At the DFT (r2SCAN) level, tetragonal Sr2GeTcO6 (space group #123) shows a net moment of 0.00 μB per atom.
According to DFT (r2SCAN), tetragonal PtBeZn (space group #129) has a net moment of 0.00 μB per atom.
At the r2SCAN+rVV10 level, BaHgSiTe4 (space group I-4) shows a net moment of 0.00 μB per atom.
At the DFT (r2SCAN) level, TiFeOsSi (space group P3m1) shows a net moment of 0.00 μB per atom.
At the hybrid DFT (HSE06) level, rhombohedral Na2TiMoO6 (space group #146) shows a net moment of 0.00 μB per atom.
According to DFT (r2SCAN), tetragonal Ce2Co5P3 (space group #99) has a net moment of 0.08 μB per atom.
According to r2SCAN+rVV10, Bi2CdS4 (space group I-42d) has a net moment of 0.00 μB per atom.
At the DFT (r2SCAN) level, tetragonal aluminium trifluoride (AlF3) (space group #136) shows a net moment of 0.00 μB per atom.